Calculated properties

## Sc2O2Te [I4/mmm]
hybrid DFT (HSE06) results
computed energy gap: 0.55 eV

## MgGaAlS4 [I-4]
DFT (r2SCAN) results
electronic part of the relative permittivity (ε_el): 4.51
ionic contribution to the dielectric constant: 2.75
refractive index (RI): 2.12
n_max − n_min: 0.035
electronic zero-frequency reflectivity R(0): 0.129
optical polarizability: 20.0 Å³ per formula unit

## orthorhombic barium metasilicate
DFT (r2SCAN) results
remark: signs depend on the cell's orientation
d14 coefficient: 2.0 pC/N
d25 coefficient: -0.8 pC/N
d36 coefficient: 7.4 pC/N

## K2Sc2P2O [I4/mmm]
DFT (r2SCAN) results
energy above the hull (EAH): 6 meV/atom
cohesive energy per atom: 4.48 eV/atom
ρ_calc: 2.66 g cm⁻³

## Pnma NiSi(001) on Fdd2 Ba3P4(010), fit 2
r2SCAN+rVV10 results
remark: this method failed a lab check: work of separation
work of separation: 1.22 J m⁻²

## HfNbNi [P4/nmm]
DFT (r2SCAN) results
unit-cell edge length a: 3.338 Å
unit-cell parameter c: 8.989 Å
ρ_calc: 10.95 g cm⁻³
mean distance to the closest neighbouring atom: 2.660 Å
average bond length from Ni to its 14 closest atoms: 2.908 Å

## Ba4RhCu2Zn [P-6m2]
r2SCAN+rVV10 results
shortest Cu–Zn distance: 2.54 Å
shortest Rh–Cu distance: 2.54 Å
shortest Ba–Cu distance: 3.25 Å

## Cs4Mn2PdF12 [I41/amd]
hybrid DFT (HSE06) results
computed energy gap: 3.57 eV